Simulation summary

RbGa3Cl8 (space group C2/m) by r2SCAN+rVV10 shifted to the HSE06 gap => photon energy hν at the 1 per micron onset of direct absorption 5.19 eV, calculated absorption edge offset above Eg 0.11 eV, photon energy hν at the 10 per micron onset of direct absorption 5.23 eV, absorption coefficient at 589 nm from direct transitions 0.00 per μm, ideal solar cell efficiency η (thickness L = 0.5 μm, direct absorption) 0.0 %
rhombohedral CaHf2ZrN4 (space group R-3m, no. 166) by r²SCAN => K0 219 GPa
rhombohedral NiAg (space group R-3m, no. 166) by GGA-PBEsol (remark: without LO-TO splitting) => top zone-centre optical mode 273 cm⁻¹
orthorhombic NbVB2 (space group Amm2, no. 38) by r²SCAN => atomic volume 10.3 Å³/atom
BaScAuTe3 (space group Cmcm), -1.6% biaxial strain in the (001) plane by r²SCAN => atomic volume 30.0 Å³/atom
monoclinic Ag2HgSiTe2Se2 (space group C2, no. 5) by HSE06 + SOC => intrinsic carrier density at 600 K 2.8e+15 per cm³, intrinsic carrier density at 900 K 1.2e+17 per cm³
orthorhombic Cs2MnTe2 (space group Ibam, no. 72) by HSE => calculated smallest valence-to-conduction band separation at the same k-point 3.35 eV
monoclinic Zn3PI3 (space group Pm, no. 6), uniaxial [100] strain of -3.6% by r2SCAN+D4 => εs 8.8
cubic VIr3 (space group Pm-3m, no. 221) by r²SCAN => principal EFG component Vzz at the V site 0.00 ×10²¹ V/m²
stannite Cu2CdSiTe4 (space group I-42m, no. 121), ε_biax = +1.5% in the (001) plane, all other strains zero by GGA-PBEsol => lowest zone-center optical phonon frequency (negative if imaginary) 44.25 cm⁻¹
La3NiRh2In2Sn (space group Amm2) by r²SCAN => real relative permittivity (n² − k²) at 633 nm -0.44, dielectric loss factor ε″ at 633 nm wavelength 21
triclinic ordered Al0.2In0.8P0.8Sb0.2 (space group P1, no. 1) by GGA-PBEsol => estimated Vickers hardness (empirical correlation) 4.775 GPa, polycrystalline P-wave velocity 4.755 km s⁻¹, polycrystalline transverse sound velocity 2.594 km s⁻¹, Debye temperature derived from elastic moduli 291.2 K
cubic Gd3ZrO (space group Pm-3m, no. 221) by r²SCAN => intraband plasma frequency 2.12 eV, square root of the mean-square Fermi velocity 2.20 ×10⁵ m/s, product of resistivity and mean free path 26.2 ×10⁻¹⁶ Ω m²
orthorhombic LaFe2Ga (space group Pmma, no. 51) by r²SCAN => magnetization 0.65 T, P(EF) -4 %
SiO2 (space group P213) by r2SCAN + SOC => spin-orbit-induced spin splitting in the valence band 1 meV, conduction band spin-splitting energy 0.00 meV
monoclinic ThSn2F8 (space group C2/m, no. 12) by r2SCAN + SOC => spin-orbit-induced spin splitting in the valence band 0.00 meV, valence-band spin-splitting coefficient α 0.00 eV Å, conduction band spin-splitting energy 0.00 meV, spin-splitting coefficient αCB 0.00 eV Å
Tm2Te5O13 (space group P-1) by r2SCAN+rVV10 => me* 1.30 m0
half-Heusler ScPdBi (space group F-43m), holes by r2SCAN + SOC (remark: The undoped crystal's own electrons and holes change the coefficient by 10 μV/K or more up to 10¹⁹ per cm³ at 300 K, up to 10²⁰ at 600 K and up to 10²⁰ at 900 K, and the second set's often at heavier doping and lower temperature too. Those values hang on the gap, and on giving electrons and holes the same relaxation time. HSE06 gives these bands a gap of 0.24 eV) => (PF/τ)_max (300 K) 6.2 ×10¹⁰ W/(m K² s), (PF/τ)_max (600 K) 16 ×10¹⁰ W/(m K² s), (PF/τ)_max (900 K) 29 ×10¹⁰ W/(m K² s)
monoclinic Cu2ZnSnTe2Se2 (space group C2, no. 5), 300 K by r2SCAN+rVV10 => frequency ω at which the normalized cumulative κL of 100 nm grains reaches 50% 45 cm⁻¹, frequency ω at which the normalized cumulative κL of 100 nm grains reaches 90% 92 cm⁻¹
orthorhombic LaMgNi2 (space group Pnma, no. 62) by r²SCAN => Mg quadrupolar coupling magnitude 5.34 MHz, highest nuclear quadrupole resonance frequency of magnesium 1.46 MHz
orthorhombic WIr3 (space group Pmmn, no. 59) by r²SCAN => ⟨q_Bader⟩(W) 1.33 e, ⟨q_Bader⟩(Ir) -0.44 e
O-terminated diamond(111)–NiAs interface by r2SCAN with HSE06 band edges (remark: this method failed its lab check) => electron injection barrier 3.59 eV, hole injection barrier 1.70 eV
monoclinic Cs2PbBr4 (1 0 0) surface (space group C2/m, no. 12), 6.2 Å thick by DFT-LDA (remark: doubtful: it includes the strain energy of another functional's geometry) => E_surf 0.19 J/m2
PdXe35 (space group P-6m2), (30-32) surface by r2SCAN+rVV10 (remark: perhaps lowered by a distortion) => E_surf 0.04 J/m2